1. orthorhombic Mg₂Pd₂Sn in Immm: DFT (r2SCAN) mean Bader atomic volume of magnesium 6.5 Å^3, mean Bader atomic volume of palladium 27.2 Å^3, mean Bader atomic volume of tin 26.0 Å^3
2. rhombohedral NaAlNb(PO₄)₃ in R3c: DFT (r2SCAN) mean Bader atomic volume of sodium 9.5 Å^3, mean Bader atomic volume of aluminum 3.2 Å^3, mean Bader atomic volume of niobium 8.7 Å^3, mean Bader atomic volume of phosphorus 2.8 Å^3, mean Bader atomic volume of oxygen 16.2 Å^3
3. monoclinic TaW₈Mo₃ in C2/m, (001) slab, outermost layer W₂Mo, subsurface W₂Mo and W₂Mo and, on the other side, outermost layer TaW₂, subsurface W₂Mo: DFT (r2SCAN) averaged surface energy E_surf 3.34 J/m2, mean tensile surface stress τ (in-plane average) 4.1 N/m
4. tetragonal DyRu₂Si₂ in I4/mmm: DFT (r2SCAN) ħω_p,a 4.2 eV, plasma energy along the c axis 5.6 eV
5. CaSb2Te4 in R-3m, holes: r2SCAN + SOC (remark: The undoped crystal's own electrons and holes change the coefficient by 10 μV/K or more up to 10¹⁸ per cm³ at 600 K and up to 10¹⁹ at 900 K, and the second set's often at heavier doping and lower temperature too. Those values, of which some even have their sign reversed, hang on the gap, and on giving electrons and holes the same relaxation time. r2SCAN usually makes a gap too narrow. HSE06 gives these bands a gap of 0.53 eV) highest power factor normalised by the relaxation time at 300 K 3.6 ×10¹⁰ W/(m K² s)
6. trigonal Ba₃Lu₂UO₉ in P-3m1: DFT (r2SCAN) conduction-band effective mass along c 33 mₑ
7. orthorhombic Rh₆In₅Ga in Cmmm, (010) slab: the study of adsorption in HSE06 (starting from r2SCAN's structures) E_ads(H) from HSE06 -0.43 eV, E_ads of CO (HSE06) -1.727 eV, HSE06 adsorption energy of H relative to that of CO 1.29 eV
8. rhombohedral ScAlCr₂O₆ in R3: r2SCAN+U N_v at 300 K 1.1e+21 cm^-3, spacing between the uppermost valence band and the next one of like spin 0.03 eV, absolute energy difference between the majority- and minority-spin VBMs 1.33 eV